Calculated properties

Q: What does GGA-PBEsol give for α-scandium?
A: The electronic density of states near the Fermi level (within about 0.2 eV) is 1.940 states/eV per atom, the average electron speed at the Fermi level is 2.365 10⁵ m/s, the ħω_p (directional average) is 3.936 eV, the free-carrier plasma energy in the ab plane is 3.218 eV, the intraband plasma energy for polarisation parallel to the c axis is 5.077 eV and the product of resistivity and electron mean free path, averaged over directions is 8.740 10⁻¹⁶ Ω m².

Q: What does r²SCAN give for B2 CoAl [Pm-3m]?
A: The electronic density of states near the Fermi level (within about 0.2 eV) is 0.354 states/eV per atom, the average electron speed at the Fermi level is 3.271 10⁵ m/s, the GH is 133.4 GPa, the polycrystalline Young's modulus (Hill) is 326.8 GPa, the stiffness matrix element C11 is 329.5 GPa and the stiffness matrix element C12 is 132.3 GPa.
In experiments on it, the Young's modulus is 300 GPa (B2, 250 K).

Task: estimate the r²SCAN result for magnesium iron fluoride (Mg2FeF6) [#225].
Answer: electronic density of states near the Fermi level (within about 0.2 eV) 0.875 states/eV per atom, spin polarization around the Fermi energy -93.84 % and maximum local spin moment 3.883 μB

Task: estimate the GGA-PBEsol result for vanadium niobium nitride (VNbN2) [#187].
Answer: electronic density of states near the Fermi level (within about 0.2 eV) 0.307 states/eV per atom, average electron speed at the Fermi level 3.266 10⁵ m/s, ħω_p (directional average) 3.159 eV, free-carrier plasma energy in the ab plane 3.038 eV, intraband plasma energy for polarisation parallel to the c axis 3.388 eV and product of resistivity and electron mean free path, averaged over directions 18.23 10⁻¹⁶ Ω m²

Q: What does r²SCAN give for Cu3Au-type HfRh3?
A: The electronic density of states near the Fermi level (within about 0.2 eV) is 0.791 states/eV per atom and the average electron speed at the Fermi level is 4.697 10⁵ m/s.

Task: estimate the revPBE result for scandium phosphide (ScP2) [#191].
Answer: electronic density of states near the Fermi level (within about 0.2 eV) 0.476 states/eV per atom and average electron speed at the Fermi level 8.134 10⁵ m/s

Task: estimate the DFT-LDA result for the V-Ni compound VNi3 [#139] (with the lattice vectors of NbNi3).
Answer: electronic density of states near the Fermi level (within about 0.2 eV) 0.724 states/eV per atom, average electron speed at the Fermi level 2.578 10⁵ m/s and maximum local spin moment 0.000 μB

Q: What does GGA-PBEsol give for A15 Nb3Ga?
A: The electronic density of states near the Fermi level (within about 0.2 eV) is 1.491 states/eV per atom.

Task: estimate the GGA-PBEsol result for NaSnSi [P4/nmm] (on the lattice of NaAlSi).
Answer: electronic density of states near the Fermi level (within about 0.2 eV) 0.415 states/eV per atom, ħω_p (directional average) 5.495 eV, free-carrier plasma energy in the ab plane 6.100 eV, intraband plasma energy for polarisation parallel to the c axis 4.018 eV, product of resistivity and electron mean free path, averaged over directions 13.26 10⁻¹⁶ Ω m² and resistivity–mean free path product in the basal plane 11.17 10⁻¹⁶ Ω m²

Task: estimate the SCAN result for hafnium tungsten ruthenium carbide (HfWRuC) [#187] (with the lattice vectors of HfWAlC).
Answer: electronic density of states near the Fermi level (within about 0.2 eV) 0.478 states/eV per atom

Q: What does GGA-PBEsol give for CsCl-type LiAg?
A: The electronic density of states near the Fermi level (within about 0.2 eV) is 0.292 states/eV per atom, the GH is 14.83 GPa, the polycrystalline Young's modulus (Hill) is 40.50 GPa, the stiffness matrix element C11 is 54.42 GPa, the stiffness matrix element C12 is 47.98 GPa and the stiffness matrix element C44 is 35.47 GPa.

Task: estimate the GGA-PBEsol result for ZrRuNb2N4 [P-6m2] (on the lattice of ZrTaNb2N4) (remark: doubtful).
Answer: electronic density of states near the Fermi level (within about 0.2 eV) 0.502 states/eV per atom

Task: estimate the GGA-PBEsol result for TaNbC2 [P4/mmm].
Answer: electronic density of states near the Fermi level (within about 0.2 eV) 0.332 states/eV per atom and average electron speed at the Fermi level 8.660 10⁵ m/s

Q: What does GGA-PBE give for Cu3Au-type ScPt3 (uniaxially strained by +4.5% along [001], zero transverse strain)?
A: The electronic density of states near the Fermi level (within about 0.2 eV) is 0.712 states/eV per atom and the average electron speed at the Fermi level is 3.741 10⁵ m/s.

Q: What does DFT-LDA give for InScPI [#99] (remark: doubtful)?
A: The electronic density of states near the Fermi level (within about 0.2 eV) is 0.116 states/eV per atom.

Task: estimate the GGA-PBE result for the Ti-Ta-Cu compound TiTaCu2 [#225] (with the lattice vectors of TiTaMo2).
Answer: electronic density of states near the Fermi level (within about 0.2 eV) 1.260 states/eV per atom and average electron speed at the Fermi level 1.888 10⁵ m/s

Task: estimate the PBE+SOC result for Ti2InC MAX phase (at a pressure of 10 GPa).
Answer: electronic density of states near the Fermi level (within about 0.2 eV) 0.298 states/eV per atom

Q: What does GGA-PBE give for the Mo-V compound MoV2 [#227]?
A: The electronic density of states near the Fermi level (within about 0.2 eV) is 0.631 states/eV per atom.

Task: estimate the r²SCAN result for the Ta-Mo compound TaMo2 [#164].
Answer: electronic density of states near the Fermi level (within about 0.2 eV) 0.481 states/eV per atom and average electron speed at the Fermi level 7.356 10⁵ m/s

Q: What does GGA-PBEsol give for columbium [#229] (at a pressure of 6 GPa)?
A: The electronic density of states near the Fermi level (within about 0.2 eV) is 1.444 states/eV per atom and the average electron speed at the Fermi level is 5.863 10⁵ m/s.

Q: What does GGA-PBEsol give for tantalum tungsten silicide (TaWSi4) [#123]?
A: The electronic density of states near the Fermi level (within about 0.2 eV) is 0.212 states/eV per atom, the ħω_p (directional average) is 3.858 eV, the free-carrier plasma energy in the ab plane is 4.453 eV, the product of resistivity and electron mean free path, averaged over directions is 22.52 10⁻¹⁶ Ω m², the resistivity–mean free path product in the basal plane is 17.06 10⁻¹⁶ Ω m² and the ρ × λ parallel to the c axis is 62.61 10⁻¹⁶ Ω m².

Task: estimate the r²SCAN result for the Ru-Cu-Al compound Ru2CuAl [#25].
Answer: electronic density of states near the Fermi level (within about 0.2 eV) 0.880 states/eV per atom, average electron speed at the Fermi level 2.943 10⁵ m/s, GH 75.38 GPa, polycrystalline Young's modulus (Hill) 203.4 GPa, ħω_p (directional average) 4.899 eV and product of resistivity and electron mean free path, averaged over directions 8.475 10⁻¹⁶ Ω m²

Task: estimate the r²SCAN result for CsCl-type YAu.
Answer: electronic density of states near the Fermi level (within about 0.2 eV) 0.526 states/eV per atom, average electron speed at the Fermi level 6.905 10⁵ m/s, ħω_p (directional average) 5.540 eV and product of resistivity and electron mean free path, averaged over directions 12.19 10⁻¹⁶ Ω m²

Task: estimate the GGA-PBE result for AuCuIn2 [P-3m1].
Answer: electronic density of states near the Fermi level (within about 0.2 eV) 0.451 states/eV per atom and average electron speed at the Fermi level 9.702 10⁵ m/s